Simulation summary

Compound; Space group; System; Functional; Remark; Result
trirutile ZnSb2O6; -; -; revPBE; -; E_f -1.20 eV/atom
ZrSiS(001)/Ca4As2O(001) interface; -; -; r2SCAN+rVV10; this method failed a lab check: work of separation; interface separation energy 0.57 J/m2
shcherbinaite (V2O5); -; O vacancy, 4e site at (0.25, 0.1, 0.49), most favorable growth conditions for the defect; r2SCAN+rVV10 with HSE06 band edges; further charges may be stable; defect formation energy at mid-gap -0.69 eV
WMo; Fd-3m; -; r2SCAN meta-GGA; -; V/N 15.8 Å^3/atom
Pd5Cu intermetallic; P-62m; -; rSCAN; doubtful; DOS within ~0.2 eV of E_F 1.800 states/eV per atom
Hf5MoN6; C2/m; -; r2SCAN meta-GGA; -; V/N 11.4 Å^3/atom
Dy5B2C5; P4/ncc; -; r2SCAN meta-GGA; -; resistivity–mean free path product along the worst axis 75.2 ×10⁻¹⁶ Ω m²
CaPd2Zn3 intermetallic; P6/mmm; -; r2SCAN meta-GGA; -; "unscreened Drude plasma frequency ħω_p 6.14 eV; minimum Drude plasma frequency over polarization directions 5.17 eV; lowest plasmon energy ħω_pl 6.96 eV; plasmonic figure of merit −ε′/ε″ at 633 nm 1.6; opaque-surface solar absorptance α_sol 29 %; T_vis of a 10 nm film 44 %"
Ca5Si2N6; C2/m; -; r2SCAN meta-GGA; -; "energy above the hull (EAH) 0.0 meV/atom; energy of cohesion 5.08 eV/atom; D_calc 3.08 g/cm3"
Y2Co3AlGe4 (yttrium cobalt aluminum germanide); P-4m2; -; r2SCAN meta-GGA; -; "Y 4d projected DOS at the Fermi level (states/eV per Y atom) 0.41; Co 3d projected DOS at the Fermi level (states/eV per Co atom) 0.83; Al 3p projected DOS at the Fermi level (states/eV per Al atom) 0.13; Ge 4s projected DOS at the Fermi level (states/eV per Ge atom) 0.020; Ge 4p projected DOS at the Fermi level (states/eV per Ge atom) 0.20"
LiNbO3-type LiTaO3; -; substitutional W on the Ta site; DD-RSH-CAM; -; full width at half maximum of the emission band at 300 K for hole capture at charge 0 0.83 eV
PaVSiO6; P312; -; r2SCAN meta-GGA; -; E(VB) − E(VB−1) in the spin channel of the valence-band maximum 0.00 eV
SrCa2Ti2O7 (strontium calcium titanium oxide); Cmc21; -; HSE06 hybrid DFT; -; theoretical energy gap 3.71 eV
TaV4W intermetallic; F-43m; (100)-oriented surface, top layer Ta, then 2 V; r2SCAN meta-GGA; -; work function 4.05 eV
LiBaTiF6; C2/c; -; r2SCAN+U; -; net spin moment 0.11 μB/atom
YNbPd2Sn2 intermetallic; Pmn21; -; HSE06+SOC; -; "intrinsic Seebeck coefficient along the c axis at 300 K -417 μV/K; intrinsic Seebeck coefficient along the c axis at 600 K -273 μV/K; intrinsic Seebeck coefficient along the c axis at 900 K -202 μV/K"
Mn3Fe2Si3 (manganese iron silicide); P63/mcm; -; r2SCAN meta-GGA; -; E_f -0.36 eV/atom
LaAgZn11 intermetallic; C2/m; -; r2SCAN meta-GGA; -; "shear elastic modulus 50.2 GPa; Young's modulus (Y) 127 GPa; negative ratio of transverse to axial strain 0.26; D_calc 7.67 g/cm3; hydrostatic bulk modulus 88.6 GPa; universal anisotropy index A^U 0.25"
CaAg4In intermetallic; F-43m; -; r2SCAN meta-GGA; -; "number of 4d electrons per silver atom in filled states 9.9; mean energy of the filled silver 4d states measured from the Fermi level -4.88 eV; number of 5s electrons per indium atom in filled states 1.5; mean energy of the filled indium 5s states measured from the Fermi level -5.29 eV; number of 5p electrons per indium atom in filled states 2.9; mean energy of the filled indium 5p states measured from the Fermi level -2.11 eV"
Bi2GeO5; Cmc21; O vacancy, site 8b at 0.25 0.01 0.72; r2SCAN with HSE06 band edges; further charges may be stable; "trap level E_t − E_v (0/+2) 2.61 eV; trap depth E_c − E_t (0/+2) 1.15 eV"
Tl3Tm2SbS6; C2/m; -; r2SCAN+rVV10; -; E(VB) − E(VB−1) 0.54 eV
2H-MoS2; P63/mmc; interstitial Cu, in the growth that favours it most; r2SCAN+rVV10 with HSE06 band edges; -; defect formation energy at mid-gap 0.89 eV
BiSAt; P21/m; -; r2SCAN+rVV10; -; "electric field gradient V_zz at Bi -13.5 ×10²¹ V/m²; Bi-site field-gradient asymmetry parameter 0.53; unsigned quadrupole coupling constant (QCC) of Bi 138 MHz; position of the highest-frequency peak in the bismuth NQR spectrum 22.4 MHz; electric field gradient V_zz at S -3.47 ×10²¹ V/m²; S-site field-gradient asymmetry parameter 0.38"
EuPtGe; P213; 151Eu Mössbauer spectrum; r2SCAN meta-GGA; -; "isomer shift at Eu nuclei (EuF3 standard) -9.2 mm/s; quadrupolar coupling constant at the Eu nucleus 5.36 mm/s; electric field gradient V_zz at Eu 4.27 ×10²¹ V/m²; Eu-site field-gradient asymmetry parameter 0.00"
Ga2SbTe4; P4/nnc; -; r2SCAN+rVV10; -; "m_e* (∥ ab) 0.37 m_0; electron mass parallel to the c-axis 0.19 m_0"
C5H4BrClCuN; P21/c; -; r2SCAN+rVV10; -; "m_h* (∥ b) 1.7 m_0; m*_h (24° off [10−1]) 46 m_0"
amorphous ZrSiO4; -; Ti on Zr's site, mean over sites; HSE06 hybrid DFT; "this method failed its lab check; a learned potential made the glass"; "trap level E_t − E_v (0/+1) 0.79 eV; trap depth E_c − E_t (0/+1) 4.78 eV; trap level E_t − E_v (−1/0) 4.40 eV; trap depth E_c − E_t (−1/0) 1.17 eV"
Sc6NiRu2 intermetallic; Fmmm; -; r2SCAN meta-GGA; -; "unscreened plasma frequency 1.85 eV; r.m.s. Fermi speed 2.73 ×10⁵ m/s; λ × ρ_0 42.8 ×10⁻¹⁶ Ω m²; min. plasma freq. 1.26 eV; plasma frequency along the direction where it is highest 2.49 eV; resistivity–mean free path product along the best axis 27.0 ×10⁻¹⁶ Ω m²"
BaSr3O4; Pm-3m; -; r2SCAN meta-GGA; -; "a-axis lattice thermal conductivity at 300 K (r2SCAN, phonon BTE) 4.03 W/(m·K); lattice thermal conductivity along the b axis at 300 K (BTE, r2SCAN) 4.03 W/(m·K); r2SCAN BTE lattice thermal conductivity along c at 300 K 4.03 W/(m·K); phonon MFP at 50% of cumulative κ_L at 300 K from the Boltzmann transport equation with r2SCAN 22.7 nm; isotropic average of the lattice thermal conductivity tensor at 300 K without isotopic disorder (phonon Boltzmann equation, r2SCAN meta-GGA) 4.04 W/(m·K); four-phonon contribution to the total scattering rate of heat-carrying phonons at 300 K (BTE, r2SCAN) 15.0 %"
Rh6BSb2; C2/m; -; r2SCAN meta-GGA; -; resistivity–mean free path product along the worst axis 20.4 ×10⁻¹⁶ Ω m²
Be5STe4; R3m; +1% biaxial strain parallel to (10-10); HSE06 hybrid DFT; -; V/N 21.0 Å^3/atom
Rb2(C6HO4Cl2)2(C6H2O4Cl2)·6H2O; P-1; -; r2SCAN+rVV10; -; "average Bader volume of Rb 27.1 Å3; average Bader volume of H 1.6 Å3; average Bader volume of C 7.1 Å3; average Bader volume of O 16.7 Å3; average Bader volume of Cl 26.7 Å3"